{"formula": "Ca2RhH5", "sg": "I4mm", "xc": "r2SCAN", "volume of the conventional unit cell [Å³]": 186.2, "number of formula units Z": 2}
{"formula": "Nb", "xc": "r2SCAN", "volume of the conventional unit cell [Å³]": 36.02, "number of atoms in the cell": 2, "volume per atom [Å³]": 18.01}
{"formula": "Mn1 O5 Sr4", "sg": "I4/m", "xc": "r²SCAN+U", "volume of the conventional unit cell (Z = 2) [Å³]": 317.8}
{"formula": "Fe6 Ge6 Hf1", "sg": "P6/mmm", "xc": "SevenNet-0 (machine-learned potential)", "remark": "not the ground state", "volume of the conventional unit cell (Z = 1) [Å³]": 179.1}
{"formula": "O4 Os1 Rh1", "sg": "Cmmm", "xc": "r2SCAN", "volume of the conventional unit cell (Z = 2) [Å³]": 126.7}
{"formula": "Ag1 Al1 O2", "sg": "Pna2_1", "xc": "PBEsol", "volume of the conventional unit cell (16 atoms) [Å³]": 200.9}
{"formula": "Na2 O9 Ti4", "sg": "P2_1/m", "xc": "r²SCAN+rVV10", "volume of the conventional unit cell [Å³]": 375.3, "number of atoms in the cell": 30, "volume per atom [Å³]": 12.51}
{"formula": "Mg1 S1", "sg": "P6_3mc", "xc": "AM05", "volume of the conventional unit cell [Å³]": 279.8, "number of formula units Z": 6, "volume per atom [Å³]": 23.31}
{"formula": "Hf3 Mo1 N6 Ti2", "sg": "P-62m", "xc": "LDA", "volume of the conventional unit cell (Z = 1) [Å³]": 121.2}
{"formula": "Nb3Ni", "sg": "Pm-3n", "xc": "LDA", "volume of the conventional unit cell (Z = 2) [Å³]": 124.5, "volume per atom [Å³]": 15.56}
{"formula": "double perovskite Ba2YSbO6", "xc": "r2SCAN", "volume of the conventional unit cell (40 atoms) [Å³]": 600.0}
{"formula": "Fe5 Li3 O9", "sg": "P2_1", "xc": "r2SCAN", "volume of the conventional unit cell (34 atoms) [Å³]": 404.3}
{"formula": "BaAlGe", "sg": "P-6m2", "xc": "PET-OMAD-S (machine-learned potential)", "volume of the conventional unit cell (Z = 1) [Å³]": 82.58}
{"formula": "CaZnGa", "sg": "P63/mmc", "xc": "PBEsol", "volume of the conventional unit cell (6 atoms) [Å³]": 123.0, "volume per atom [Å³]": 20.50}
{"formula": "Cd2SeTe", "sg": "R3m", "xc": "CHGNet 0.3.0+D3(BJ) (machine-learned potential)", "volume of the conventional unit cell (hexagonal axes, 12 atoms) [Å³]": 377.2, "volume per atom [Å³]": 31.44}
{"formula": "N1 Rh1 Sr2 Zn1", "sg": "P4/mmm", "xc": "MACE-MPA-0 (machine-learned potential)", "volume of the conventional unit cell [Å³]": 114.9, "number of atoms in the cell": 5}
{"formula": "Hf1 O6 Pb2 Ti1", "sg": "R3m", "xc": "SevenNet-l3i5 (machine-learned potential)", "volume of the conventional unit cell (hexagonal axes) [Å³]": 409.7, "number of formula units Z": 3, "volume per atom [Å³]": 13.66}
{"formula": "Cu1 Gd2 Rb1 Se4", "sg": "Cmcm", "xc": "r²SCAN+rVV10", "volume of the conventional unit cell (Z = 4) [Å³]": 845.4, "volume per atom [Å³]": 26.42}
{"formula": "Cu1 In1 S2", "sg": "R3m", "xc": "r2SCAN", "volume of the conventional unit cell (hexagonal axes, Z = 3) [Å³]": 254.8}
{"formula": "As1 B3 In2 P4", "sg": "R3m", "xc": "PET-OMat-S (machine-learned potential)", "volume of the conventional unit cell (hexagonal axes, Z = 3) [Å³]": 499.6}
{"formula": "Se8 Sn3 Zr1", "sg": "R-3m", "xc": "r2SCAN", "volume of the conventional unit cell (hexagonal axes) [Å³]": 980.1, "number of atoms in the cell": 36}
{"formula": "B2 O4 Zn1", "sg": "I4/m", "xc": "r2SCAN", "volume of the conventional unit cell (14 atoms) [Å³]": 133.6}
{"formula": "Cu2 P2 Si1 Sn1 Zr2", "sg": "P-4m2", "xc": "HSE06", "volume of the conventional unit cell [Å³]": 130.1, "number of formula units Z": 1}
{"formula": "Ga4PBi3", "sg": "R3m", "xc": "PET-MAD-S 1.6 (machine-learned potential)", "volume of the conventional unit cell (hexagonal axes) [Å³]": 696.9, "number of atoms in the cell": 24, "volume per atom [Å³]": 29.04}